{"formula": "Hf2TiMnAl3", "sg": "P6mm", "xc": "r2SCAN meta-GGA", "remark": "doubtful", "lowest zone-center optical phonon frequency (negative if imaginary) [cm-1]": 115.8}
{"formula": "Ca6Mg2N", "sg": "Fm-3m", "xc": "SOGGA", "lowest zone-center optical phonon frequency (negative if imaginary) [cm-1]": 52.07}
{"formula": "MgCdSi2P4", "sg": "I-4", "case": "(001) in-plane biaxial strain of +2.4%, no out-of-plane cell relaxation", "xc": "HSE06 hybrid DFT", "lowest zone-center optical phonon frequency (negative if imaginary) [cm-1]": 95.21}
{"formula": "tetragonal YNbO4", "sg": "I41/a", "case": "+1.5% uniaxial strain parallel to [001]", "xc": "DFT (PBEsol)", "lowest zone-center optical phonon frequency (negative if imaginary) [cm-1]": 97.20, "average high-frequency dielectric constant": 4.824, "long-wavelength index of refraction (isotropic average)": 2.196, "extraordinary minus ordinary refractive index": -0.060}
{"formula": "Ca3Sc4O9", "sg": "R-3", "xc": "r2SCAN meta-GGA", "lowest zone-center optical phonon frequency (negative if imaginary) [cm-1]": -218.6}
{"formula": "MgCd2HgTe4", "sg": "P-42m", "case": "at 2 GPa", "xc": "r2SCAN meta-GGA", "lowest zone-center optical phonon frequency (negative if imaginary) [cm-1]": 18.19}
{"formula": "Pb2TiHfO6", "sg": "P4mm", "xc": "DFT (PBEsol)", "lowest zone-center optical phonon frequency (negative if imaginary) [cm-1]": -50.54, "average high-frequency dielectric constant": 6.693, "long-wavelength index of refraction (isotropic average)": 2.587, "extraordinary minus ordinary refractive index": -0.084}
{"formula": "Ag2Au2SnPbO4", "sg": "C2", "case": "-1% isotropic strain within the (001) plane", "xc": "DFT (PBEsol)", "lowest zone-center optical phonon frequency (negative if imaginary) [cm-1]": 25.41}